Calculated properties

Crystal; Space group; Theory; net magnetic moment μ [μB/atom]
B2 ScAl; -; DFT-r2SCAN; 0.00
MnFeSe2; P-4m2; DFT-PBE; 0.78
LaHf4Zn8; P4/mmm; DFT-r2SCAN; 0.00
LiRuIn2; Fm-3m; DFT-r2SCAN; 0.00